Rb3Mg2Br2Cl5 (space group I4/mmm)
functional: HSE06
calculated bandgap energy: 5.72 eV

Tl₄BiF₇ (space group C2/m)
functional: HSE06
calculated bandgap energy: 3.75 eV

TlBiCl₄ (space group C2/c)
functional: HSE06
calculated bandgap energy: 4.04 eV

indium(I) oxide (space group Fd3̄m)
functional: HSE06
calculated bandgap energy: 0.98 eV

LiLa₂Ge₄Si₂ (space group Cmmm)
functional: r2SCAN
calculated bandgap energy: 0.00 eV

GeSi₁₁ (space group P31m)
functional: MN12-SX
calculated bandgap energy: 0.86 eV

Ca₂PbS₃ (space group P3̄m1)
functional: B3PW91
calculated bandgap energy: 3.28 eV

AlZn (space group Cm)
functional: HSE12s+SOC
calculated bandgap energy: 0.00 eV

Mg₃SnSe₂Te₂ (space group R3m), biaxially strained by +2.4% in the (112̄0) plane
functional: r²SCAN+rVV10
calculated bandgap energy: 0.70 eV

LiNdS₂ (space group P2₁/c)
functional: r²SCAN+rVV10
remark: 4f levels left out
calculated bandgap energy: 1.92 eV

LaMnAlO₄ (space group P3)
functional: r²SCAN+U
calculated bandgap energy: 1.85 eV

Cs₂In₂(Te₄O₁₀)(TeO₃)₂ (space group P1̄), at the r²SCAN equilibrium geometry
functional: r²SCANh
calculated bandgap energy: 4.27 eV

Au2CmBr5 (space group Fddd)
functional: r²SCAN+rVV10
calculated bandgap energy: 2.51 eV

La2RhAl7 (space group P-4m2)
functional: r2SCAN
calculated bandgap energy: 0.00 eV

BaLaCrO₄ (space group I4mm)
functional: r²SCAN+U
calculated bandgap energy: 2.58 eV

Rb₂KCmF₆ (space group P2₁/c)
functional: r2SCAN
calculated bandgap energy: 4.23 eV